{"compound": "Cd6S5Se", "space_group": "P-3m1, trigonal", "method": "r²SCAN", "remark": "without LO-TO splitting", "maximum zone-center phonon frequency (no LO-TO splitting) [1/cm]": 274}